GFN1-xTB (tight binding) predicts that ordered AlP0.25As0.5Sb0.25 [Pmm2] has a unit-cell volume of 178.1 Å³, a number of atoms in the cell of 8 and a volume per atom of 22.26 Å³.
rVV10 predicts that AuInO2 [P4/mmm] has a unit-cell volume (Z = 1) of 62.04 Å³ and a volume per atom of 15.51 Å³.
rev-vdW-DF2 predicts that Ta5S8 [C2/m] has a unit-cell volume (26 atoms) of 465.6 Å³.
vdW-DF-cx gives CsRbTe3 [Cmc2_1] a unit-cell volume (Z = 4) of 837.8 Å³ and a volume per atom of 41.89 Å³.
r2SCAN predicts that Y3CuAu3 [Imm2] has a unit-cell volume (Z = 2) of 314.2 Å³ and a volume per atom of 22.44 Å³.
r2SCAN predicts that CaTi2CN2 [P-3m1] has a unit-cell volume (Z = 1) of 66.24 Å³.
r2SCANh predicts that GeMoO4 [I4_1md] has a unit-cell volume of 246.7 Å³, a number of formula units Z of 4 and a volume per atom of 10.28 Å³.
r2SCAN predicts that Sr3Au3Ga [C2/m] has a unit-cell volume (28 atoms) of 765.0 Å³.
PBE gives Mn5Ga3B [P63/mcm] a unit-cell volume of 223.6 Å³ and a number of formula units Z of 2.
r2SCAN gives BaAg2In2 [Pnma] a unit-cell volume of 536.4 Å³, a number of atoms in the cell of 20 and a volume per atom of 26.82 Å³.
PBE+D3(BJ) gives Zr3TiSe8 [Pmm2] a unit-cell volume of 299.5 Å³ and a number of formula units Z of 1.
r2SCAN predicts that AgNpO4 [R-3m] has a unit-cell volume (hexagonal axes) of 232.2 Å³, a number of atoms in the cell of 18 and a volume per atom of 12.90 Å³.
PBEsol gives MgNiTi4O8 [F-43m] a unit-cell volume of 589.9 Å³ and a number of formula units Z of 4.
rigid-ion Morse (force field) gives SnGeO4 [I4_1md] a unit-cell volume of 256.5 Å³ and a number of formula units Z of 4.
r2SCAN+SOC gives Ti2ZnSi [P4/mmm] a unit-cell volume (Z = 1) of 58.72 Å³.
optB88-vdW predicts that tungstenite (WS2) [P6_3/mmc] has a unit-cell volume (6 atoms) of 110.3 Å³.
r2SCAN+D3(BJ) predicts that Sb8Se3Te [P3m1] has a unit-cell volume of 345.7 Å³ and a number of formula units Z of 1.
MACE-MPA-0 (machine-learned potential) gives TiW2N [P4/nmm] a unit-cell volume of 103.5 Å³, a number of formula units Z of 2 and a volume per atom of 12.94 Å³.
r2SCAN gives orthorhombic CaTiO3 [Pnma] a unit-cell volume of 222.6 Å³, a number of formula units Z of 4 and a volume per atom of 11.13 Å³.
r2SCAN predicts that hexagonal ZnSe has a unit-cell volume (Z = 2) of 90.98 Å³ and a volume per atom of 22.74 Å³.
r2SCAN+rVV10 gives Sc5Co [C2/m] a unit-cell volume of 255.9 Å³ and a number of atoms in the cell of 12.
MS1 gives TiCu2 [P6/mmm] a unit-cell volume (Z = 1) of 38.81 Å³.
r2SCAN+rVV10 predicts that Ru3IrNiAl5 [P4mm] has a unit-cell volume (10 atoms) of 129.2 Å³ and a volume per atom of 12.92 Å³.
PET-MAD-S 1.6 (machine-learned potential) predicts that Ga3Sb2As [Imm2] has a unit-cell volume (Z = 2) of 320.9 Å³ and a volume per atom of 26.75 Å³.